DFT results

| Formula | Symmetry | Method | Remark | Result |
|---|---|---|---|---|
| Cd₃Ni₃Se₄ | Pm | GGA-PBEsol | - | unit cell volume 193.5 Å³; number of atoms in the cell 10 |
| InAlZn₂Rh₂Ir₂ | P4̄2m | r²SCAN | - | volume of the unit cell 227.3 Å³; number of atoms in the cell 16 |
| Fe₄Eu₃LaC₄ | I4mm | MACE-MPA-0 (machine-learned potential) | doubtful: it relaxed to a cell whose proportions differ from the given one's by over 8% | unit-cell volume 413.8 Å³; number of formula units Z 2 |
| perovskite ScYO₃ | - | SevenNet-0 (machine-learned potential) | - | unit cell volume (20 atoms) 251.6 Å³; volume per atom 12.58 Å³ |
| HfK₂H₆ | P6̄2m | rSCAN | - | conventional cell volume 111.0 Å³; number of formula units Z 1 |
| MgMn2Co | P4/mmm | GGA-PBE | - | cell volume (4 atoms) 54.00 Å³; volume per atom 13.50 Å³ |
| Bi8Te3 | R-3m | HSE | - | volume of the unit cell (hexagonal axes) 1151 Å³; number of formula units Z 3 |
| V₂FeO₄ | I4₁/a | r2SCAN+U | - | volume of the conventional unit cell 304.6 Å³; number of formula units Z 4 |
| Pd₂MgCa₂ | Immm | r²SCAN | - | cell volume V (10 atoms) 226.5 Å³ |
| Bi₂O₂S | Fmmm | r²SCAN | - | unit cell volume 354.5 Å³; number of formula units Z 4; volume per atom 17.73 Å³ |
| fluorite MgF2 | Fm-3m | PET-MAD-S 1.6 (machine-learned potential) | - | unit cell volume (Z = 4) 118.9 Å³ |
| RhAgRb₂H₆ | P3̄m1 | PET-OMAD-S (machine-learned potential) | - | cell volume (10 atoms) 158.5 Å³ |
| AgHf₂ | I4/mmm | LDA | - | unit cell volume 114.9 Å³; number of formula units Z 2 |
| TiGeO₄ | Pmn2₁ | rigid-ion Morse (force field) | - | conventional cell volume 119.1 Å³; number of atoms in the cell 12 |
| Ru₂LuSi₂ | I4/mmm | GGA-PBE | - | volume of the conventional unit cell (Z = 2) 163.8 Å³; volume per atom 16.38 Å³ |
| Ir₅Sc₃Si₂ | P4/mbm | r²SCAN | - | cell volume 313.6 Å³; number of formula units Z 2 |